When Cd7Se6Te [C2/m, monoclinic] is calculated with GGA-PBEsol, the density of states within about 0.4 eV of the Fermi level is 0.263 states/eV per atom.
We ran HSE06+D3 on a 2D form of GaAlS3 [Cmc21, orthorhombic] (1 layer) and found that its cleavage energy is 0.25 J/m².